Gd-Mg-Tl compound GdMgTl (P-62m, No. 189) | r2SCAN | net moment: 2.35 μB/formula unit
AlNbN2 (aluminum niobium nitride) (P63/mmc, No. 194) | r²SCAN+rVV10 | net moment: 0.00 μB/formula unit
AuSi15C16 (I-43m, No. 217) | r2SCAN | net moment: 0.00 μB/formula unit
Hg2NiF6 (mercury nickel fluoride) (P42/mnm, No. 136) | PBE+U (remark: another spin order may be lower) | net moment: 2.00 μB/formula unit
Re3ON (P63mc, No. 186) | r2SCAN | net moment: 0.00 μB/formula unit
Sc-Hf-Ti-In compound Sc4HfTiIn6 (I4/mmm, No. 139) | TPSS (remark: another spin order may be lower) | net moment: 1.64 μB/formula unit
Fe-Co-Pt compound FeCo3Pt2 (P2/m, No. 10) | BLYP+SOC (remark: another spin order may be lower) | net moment: 8.17 μB/formula unit
CoOs2Au2Al4 (I4/mmm) | r2SCAN | net moment: 0.00 μB/formula unit
NaFe4N4 (sodium iron nitride) (I4/m, No. 87) | r2SCAN | net moment: 0.00 μB/formula unit
In2C3N6 (C2/m, No. 12) | r2SCAN | net moment: 0.00 μB/formula unit
CaLaCo4P4 (calcium lanthanum cobalt phosphide) (P4/mmm, No. 123) | r²SCAN+SOC | net moment: 3.03 μB/formula unit
TiVP (titanium vanadium phosphide) (Pnma, No. 62) | r²SCAN+rVV10 | net moment: 0.00 μB/formula unit
AlSi (aluminum silicide) (P2/c, No. 13) | r2SCAN | net moment: 0.00 μB/formula unit
Pt7Al3O6 (platinum aluminum oxide) (P-3m1, No. 164) | r2SCAN | net moment: 0.00 μB/formula unit
KH3Cu2S2O10 (C2/m, No. 12) | revTPSS (remark: other calculations of this phase find no net moment) | net moment: 2.00 μB/formula unit
Nb4Ta3B5C3 (Imm2, No. 44) | PBE | net moment: 0.00 μB/formula unit